First-principles data

When SnPdBa4 (C2/c) is calculated with r2SCAN, the palladium electric field gradient (Vzz) is 7.18 ×10²¹ V/m², the η of the EFG at Pd is 0.80, the Pd quadrupolar coupling constant CQ (absolute value) is 115 MHz, the position of the highest-frequency peak in the palladium NQR spectrum is 31.3 MHz, the tin electric field gradient (Vzz) is 7.77 ×10²¹ V/m² and the η of the EFG at Sn is 0.45.
We ran r2SCAN+rVV10 on C4H16Ga2MnN4S4 (C2/c) and found that its manganese electric field gradient (Vzz) is 6.39 ×10²¹ V/m², its η of the EFG at Mn is 0.60, its Mn quadrupolar coupling constant CQ (absolute value) is 51.0 MHz, its position of the highest-frequency peak in the manganese NQR spectrum is 14.4 MHz, its gallium electric field gradient (Vzz) is -2.32 ×10²¹ V/m² and its η of the EFG at Ga is 0.94.
When CdLi2SiTe4 (I-42m) is calculated with PBEsol+D3(BJ), the min. optical phonon freq. at Γ (imag. as negative) is 35.64 cm-1.
We ran r2SCAN+rVV10 on C6H4S4 (P21/c) and found that its avg. Bader vol. (C) is 11.3 Å3, its avg. Bader vol. (H) is 6.5 Å3 and its avg. Bader vol. (S) is 23.7 Å3.
We ran r2SCAN on Zn2MnBa2As2O2 (I4/mmm) and found that its dν/dP of the highest-wavenumber mode is 6.4 cm-1/GPa, its −∂ln ν/∂ln V for the topmost phonon mode is 1.03, its lowest mode Grüneisen parameter γi, excluding modes below 50 cm-1 is 0.69 and its bulk modulus of elasticity is 63 GPa.
When MgGa2PbN4 (I-42m) is calculated with PET-OMAD-S+D3(BJ) (machine-learned potential), the formation energy from the elements is -0.32 eV atom⁻¹.
We ran r2SCAN on Fe8Ti4GeSi3 (R-3m) and found that its formation energy from the elements is -0.47 eV atom⁻¹.
We ran HISS on spinel nickel germanate and found that its calculated band gap is 5.09 eV.
We ran r2SCAN on Ga4ZnIr5 (P4/mmm) and found that its resistivity × MFP, worst axis is 25.5 ×10⁻¹⁶ Ω m².
We ran r2SCAN on W3V3Ge2 (R32) and found that its shear modulus μ is 136 GPa, its Young's modulus E is 344 GPa, its Poisson ratio is 0.26, its density ρ is 12.4 g cm⁻³, its bulk modulus −V(∂P/∂V) is 244 GPa and its elastic anisotropy index Aᵁ is 0.18.
We ran r2SCAN on MnMg4B10 (P6/mmm) and found that its plasma frequency ωp is 4.95 eV, its Fermi-surface rms average of vF is 5.66 ×10⁵ m/s, its ρ·λ is 13.5 ×10⁻¹⁶ Ω m², its ħω_p,min is 2.00 eV, its plasma frequency along the direction where it is highest is 5.89 eV and its ρ0λ along the best axis is 9.57 ×10⁻¹⁶ Ω m².
We ran r2SCAN+rVV10 on SnCsH (P21/m) and found that its H 1s orbital occupancy per atom is 1.2 and its VBM-referenced center of mass of the occupied H 1s partial DOS is -4.51 eV.
We ran sX-LDA on a (010)-oriented surface of Zn2MgS3 (Imm2) (5.8 Å thin film) and found that its VBM depth below vacuum is 7.04 eV.
When p-type transport in BTe (R-3m) is calculated with r2SCAN + SOC, the Seebeck coefficient S at T = 900 K and doping concentration 1e+18 cm⁻³ is 603 μV/K, the Seebeck coefficient S at T = 900 K and doping concentration 1e+19 cm⁻³ is 406 μV/K, the Seebeck coefficient S at T = 900 K and doping concentration 1e+20 cm⁻³ is 220 μV/K and the Seebeck coefficient S at T = 900 K and doping concentration 1e+21 cm⁻³ is 68 μV/K.
We ran r2SCAN on Au5AgNb4 (P4/mmm) and found that its avg. Bader vol. (Nb) is 14.5 Å3, its avg. Bader vol. (Ag) is 16.3 Å3 and its avg. Bader vol. (Au) is 19.9 Å3.
We ran r2SCAN+rVV10 on CaY2Se4 (Imma) and found that its hydrostatic pressure coefficient of the energy gap is -50.5 meV/GPa, its calculated band-gap deformation potential dE_g/d ln V is 2.41 eV, its calculated volume deformation potential of the minimum direct band gap is 2.41 eV and its bulk modulus −V(∂P/∂V) is 47.7 GPa.
We ran HSE06 + SOC on p-type transport in lutetium oxyiodide (LuOI) (P4/nmm) and found that its Seebeck coefficient S at T = 600 K and doping concentration 1e+18 cm⁻³ is 740 μV/K, its Seebeck coefficient S at T = 600 K and doping concentration 1e+19 cm⁻³ is 542 μV/K, its Seebeck coefficient S at T = 600 K and doping concentration 1e+20 cm⁻³ is 348 μV/K and its Seebeck coefficient S at T = 600 K and doping concentration 1e+21 cm⁻³ is 164 μV/K.
We ran r2SCAN+rVV10 on InTl3Na2Br6 (C2/m) and found that its average net Bader charge per Na atom is 0.88 e, its average net Bader charge per Tl atom is 0.66 e, its average net Bader charge per In atom is 0.72 e and its average net Bader charge per Br atom is -0.74 e.
We ran rVV10 on Zr3TeSe5 (P31m) and found that its formation energy from the elements is -1.23 eV atom⁻¹.
When MnBaSe3 (C2/c) is calculated with r2SCAN+rVV10, the largest sphere-integrated spin magnetisation is 3.17 Bohr magnetons.
When IrFeYSi2 (I-4m2) (+2% equibiaxial strain in (001)) is calculated with HSE06, the N(E) within ~0.2 eV of EF is 0.279 states/eV per atom, the strain energy per atom is 13.55 meV atom⁻¹ and the mean in-plane normal stress in the tension-positive convention is 6.824 GPa.
When Sn5InSe6 (C2/m) is calculated with r2SCAN+rVV10, the DOS at the Fermi level is 0.27 per eV per atom.
When V3Mn3Si2 (R32) is calculated with r2SCAN, the largest atomic magnetic moment is 1.86 Bohr magnetons, the spontaneous magnetization is 0.31 T and the magnitude of the spin polarization at the Fermi level is 26 %.
We ran r2SCAN on GaZnAgF6 (P-31c) and found that its maximum phonon frequency is 534 cm-1, its frequency of the highest longitudinal optical (LO) mode at the Γ point is 534 cm-1, its average phonon frequency ⟨ω⟩ is 258 cm-1, its Debye temperature from the mean phonon frequency is 495 K, its maximum phonon gap width Δω_max is 22 cm-1 and its zero-point energy is 48.0 meV atom⁻¹.
When a V_{Pd}× center in PdTiSi (Pnma) (in the palladium-rich limit) is calculated with r2SCAN, the defect formation energy without geometry optimisation is 2.83 eV and the change in total magnetic moment is 0.0 Bohr magnetons.
When Pd3Si2 (R-3m) (+2.4% biaxial strain in the (0001) plane, other dimensions held) is calculated with r2SCAN, the min. optical phonon freq. at Γ (imag. as negative) is 53.17 cm-1.
We ran r2SCAN on a self-trapped electron in Ba3Lu4O9 (R3) (remark: no self-trapped carrier was found) and found that its trapping energy is 0.00 eV.
When Pna21 CdP2(110) on P63/mmc WSe2(0001) is calculated with r2SCAN+rVV10, the work of separation is 0.357 J m⁻², the minimum atom–atom distance between film and substrate is 2.96 angstrom and the interfacial dipole is 0.228 eV.
When SnCo6La12 (Im-3) is calculated with PBEsol, the magnetic moment per atom is 0.00 μB/atom.
We ran r2SCAN on NbSnF6 (C2/m) and found that its electron effective mass at 22° from the normal to the ab plane is 5.4 m0, its effective electron mass in the b direction is 6.1 m0 and its effective electron mass m*e (∥ [10−1]) is 11 m0.
When Co16Sc6Si7 (Fm-3m) is calculated with r2SCAN, the maximum phonon frequency is 442 cm-1, the average phonon frequency ⟨ω⟩ is 239 cm-1, the Debye temperature from the mean phonon frequency is 459 K, the maximum phonon gap width Δω_max is 30 cm-1, the zero-point energy is 44.5 meV atom⁻¹ and the specific isochoric heat capacity cv at T = 298 K is 0.456 J g⁻¹ K⁻¹.
We ran r2SCAN+rVV10 on AlYbCsSe3 (Cmcm) and found that its cesium electric field gradient (Vzz) is 5.37 ×10²¹ V/m², its η of the EFG at Cs is 0.61, its Cs quadrupolar coupling constant CQ (absolute value) is 0.445 MHz, its position of the highest-frequency peak in the cesium NQR spectrum is 0.092 MHz, its aluminum electric field gradient (Vzz) is -2.69 ×10²¹ V/m² and its η of the EFG at Al is 0.48.